Ba2Cu4BiSb3 in P-4m2 by r²SCAN → E_above_hull 17 meV/atom, cohesive energy Ec 3.47 eV per atom, Fermi-level density of states 0.32 per eV per atom, Sommerfeld parameter γ from the bare DOS at EF 7.5 mJ/(mol K²), crystallographic density Dx 7.60 g/cm3, formation enthalpy with spin-orbit coupling -0.509 eV per atom
V3Ru in Fm-3m by r²SCAN → E_above_hull 18 meV/atom, cohesive energy Ec 5.40 eV per atom, Fermi-level density of states 0.51 per eV per atom, Sommerfeld parameter γ from the bare DOS at EF 4.84 mJ/(mol K²), crystallographic density Dx 8.03 g/cm3
Y6Bi3SbTe2 in C2/m by r2SCAN+rVV10 → E_above_hull 6 meV/atom, cohesive energy Ec 4.81 eV per atom, Fermi-level density of states 0.31 per eV per atom, Sommerfeld parameter γ from the bare DOS at EF 8.6 mJ/(mol K²), crystallographic density Dx 7.05 g/cm3, formation enthalpy with spin-orbit coupling -1.336 eV per atom
CoTi4(PO4)6 in R-3 by r2SCAN+U → entropy of lattice vibrations at 50 K 32 J/(mol K), entropy of lattice vibrations at 100 K 122 J/(mol K), entropy of lattice vibrations at 200 K 343 J/(mol K), entropy of lattice vibrations at 298 K 539 J/(mol K), entropy of lattice vibrations at 600 K 1001 J/(mol K), entropy of lattice vibrations at 1000 K 1407 J/(mol K)
PrCoIn5 in P4/mmm by r²SCAN → E_above_hull 7 meV/atom, Fermi-level density of states 0.33 per eV per atom, Sommerfeld parameter γ from the bare DOS at EF 5.39 mJ/(mol K²), crystallographic density Dx 8.01 g/cm3, total moment (4f moments not included) 0.00 μB per formula unit
Cr2Ir in Fd-3m by PBEsol+DMFT → electronic specific-heat coefficient γ 6.762 mJ/(mol K²)
Ba8Sb5S in I-4 by r2SCAN+rVV10 → E_above_hull 33 meV/atom, cohesive energy Ec 3.93 eV per atom, Fermi-level density of states 0.67 per eV per atom, Sommerfeld parameter γ from the bare DOS at EF 22.1 mJ/(mol K²), crystallographic density Dx 5.25 g/cm3, formation enthalpy with spin-orbit coupling -1.450 eV per atom
Ag2Se in Cmcm by r²SCAN → E_above_hull 51 meV/atom, cohesive energy Ec 2.84 eV per atom, Fermi-level density of states 0.10 per eV per atom, Sommerfeld parameter γ from the bare DOS at EF 0.69 mJ/(mol K²), crystallographic density Dx 8.48 g/cm3 [experimental value: Ag2Se (P212121): cohesive energy 2.91 eV per atom (heats of formation), density 8.216 g/cm³ (288 K)]
Pd8In2As in Immm by r²SCAN → E_above_hull 70 meV/atom, cohesive energy Ec 4.13 eV per atom, Fermi-level density of states 0.41 per eV per atom, Sommerfeld parameter γ from the bare DOS at EF 10.7 mJ/(mol K²), crystallographic density Dx 10.74 g/cm3
CaCu5-type SrCu5 in P6/mmm by a learned potential, harmonic, at constant volume, without any electrons' part, on a structure that the potential relaxed and DFT didn't → lattice specific heat Cv at 298 K (harmonic phonons, ML potential) 143.4 J/(mol K)
Mo2Rh3Co3 in Amm2 by PBEsol+DMFT → electronic specific-heat coefficient γ 29.712 mJ/(mol K²)
Co2Pt8Be7Ga3 in Pmmm by PBEsol, quasi-harmonic to first order, at constant pressure, with the electrons' part, if any → isobaric heat capacity Cp at 300 K (PBEsol) 450 J/(mol K)
Li3Au3In2 in R3m by r²SCAN → E_above_hull 11 meV/atom, cohesive energy Ec 2.96 eV per atom, Fermi-level density of states 0.27 per eV per atom, Sommerfeld parameter γ from the bare DOS at EF 5.04 mJ/(mol K²), crystallographic density Dx 10.04 g/cm3, formation enthalpy with spin-orbit coupling -0.492 eV per atom
Zr4FeCu3 in P4/mmm by PBEsol+DMFT → electronic specific-heat coefficient γ 36.056 mJ/(mol K²)
Zr2RuPt3Si4 in P-4m2 by PBEsol+DMFT → electronic specific-heat coefficient γ 7.99 mJ/(mol K²)
Zr2NiIr in Pmn21 by r²SCAN → E_above_hull 0.0 meV/atom, cohesive energy Ec 6.52 eV per atom, Fermi-level density of states 0.84 per eV per atom, Sommerfeld parameter γ from the bare DOS at EF 7.92 mJ/(mol K²), crystallographic density Dx 10.2 g/cm3, formation enthalpy with spin-orbit coupling -0.729 eV per atom